Calculations on Mg$_3$In$_4$Ga (I4/mmm) with DFT-r2SCAN yield a mean Mg Bader volume of 8.2 Å^3, a mean In Bader volume of 32.7 Å^3 and a mean Ga Bader volume of 24.7 Å^3.
Calculations on TiAu$_3$Al$_2$ (P6$_3$/mmc) with DFT-r2SCAN yield a volume dependence of the magnetic moment, ∂ln m/∂ln V of 2.09 and a bulk modulus B of 120 GPa.
Calculations on MnRhZn$_6$ (P$\bar{6}$m2) with DFT-r2SCAN yield a plasma energy of 4.82 eV, a square root of the mean-square Fermi velocity of 6.28 ×10⁵ m/s, a resistivity–mean free path product (ρλ) of 15.4 ×10⁻¹⁶ Ω m², a minimum unscreened plasma frequency of 4.35 eV, a plasma frequency along the direction where it is highest of 5.66 eV and a ρ$_{0λ}$ along the best axis of 11.9 ×10⁻¹⁶ Ω m².
Calculations on DyTiGe (P4/nmm) with DFT-r2SCAN yield a volume-specific absorption cross-section σ$_{abs}$/V of a small sphere in H₂O (400–700 nm) of 14 μm²/μm³ and a volume-specific absorption cross-section σ$_{abs}$/V of a small sphere in H₂O (700–1350 nm) of 5.4 μm²/μm³.
With DFT-r2SCAN, we obtain for BaZn$_5$ (P6/mmm) a formation energy from the elements of -0.18 eV per atom.
Calculations on Br migration by the interstitial mechanism in ZnS (zinc-blende, charge -1) with RPA+ on r2SCAN's orbitals (remark: this method missed its lab check) yield a three-dimensional diffusion barrier of 0.39 eV.
Calculations on Ca3Mg2Cu2Sb4 (P-3m1) with r2SCAN+rVV10 yield a Ca phonon band center of 153 cm⁻¹, a Mg phonon band center of 234 cm⁻¹, a Cu phonon band center of 119 cm⁻¹ and a Sb phonon band center of 112 cm⁻¹.
With DFT-HSE06, we obtain for MgIn$_2$F$_4$(0 1 0) (C2/c) (outermost layer 2 F, subsurface 2 In, from the bulk band edges) a surface electron affinity of 2.36 eV.